Calculated properties

Experimentally, unstrained ZnSiP2 (chalcopyrite, I-42d) has a smallest direct gap of 2.96 eV (298 K, at Gamma). Within DFT-HSE06, ZnSiP2 (Pna21) (+1.5% uniaxial strain along [100], other dimensions held) is found to have a calculated minimum direct band gap of 2.437 eV, a median optical transition energy of 5.479 eV, an E(ε) − E(0) of 2.305 meV/atom and a uniaxial stress σ (positive in tension) of 2.589 GPa. Mg on Al's site in Al2Mo3O12 (Pbcn) was studied in r2SCAN with HSE06 band edges, where its transition level ε(0/-1) measured from the VBM equals 1.09 eV and its transition level ε(0/-1) measured down from the CBM equals 4.20 eV. monoclinic BaWN$_{3}$ (P2$_{1}$/c) was studied in a fit to the RPA's screening (on r2SCAN's bands), where its range-separation parameter of the model dielectric function equals 1.31 Å⁻¹. BiAl2S4 (P4/nnc, No. 126) was studied in DFT-r2SCAN, where its root-mean-square displacement of Bi along one axis at 298 K equals 0.110 Å, its root-mean-square displacement of Al along one axis at 298 K equals 0.106 Å and its root-mean-square displacement of S along one axis at 298 K equals 0.109 Å. orthorhombic LiSrAs (Pnma) (600 K) was studied in DFT-r2SCAN, where its cubic force at classical thermal amplitudes (% of harmonic) equals 24, its 100 × τ$_{4ph}$⁻¹/τ$_{total}$⁻¹ for heat-carrying modes equals 20 and its 100 × κ$_{C}$/(κ$_{P}$ + κ$_{C}$) equals 15. monoclinic ZnCr$_{2}$O$_{6}$ (C2/m) was studied in r2SCAN+U, where its specific heat at constant volume at 298 K equals 0.613 kJ/(kg K). hexagonal ScPdPt (P6$_{3}$/mmc) was studied in DFT-r2SCAN, where its wavelength of the reflectance dip equals 560 nm and its dip reflectivity R$_{dip}$ equals 44 %. tetragonal SrAgCuGeS$_{4}$ (I$\bar{4}$) was studied in HSE06+D3, where its calculated energy band gap equals 1.9 eV. monoclinic LaY$_{2}$AcSe$_{4}$ (P2/m) was studied in r2SCAN+rVV10, where its real part of the dielectric function at 633 nm equals -4.0 and its ε$_{2}$ at 633 nm equals 2.8. monoclinic Cs$_{2}$PaNpSe$_{4}$ (P2/m) was studied in r2SCAN+rVV10, where its density of states at the Fermi energy including spin-orbit interaction equals 0.45 per eV per atom. orthorhombic AlPSe$_{4}$ (I222) was studied in r2SCAN+rVV10, where its aluminum 3p occupation number per atom equals 1.6, its phosphorus 3p occupation number per atom equals 2.9, its selenium 4p occupation number per atom equals 4.4 and its centre of gravity of the occupied Se 4p states with respect to the top of the valence band equals -2.39 eV. Within SevenNet-l3i5+D3(BJ) (machine-learned potential), YAlO2S (P4mm) is found to have a frequency of the lowest Γ-point optical mode (negative values denote imaginary frequencies) of 211.7 cm^-1.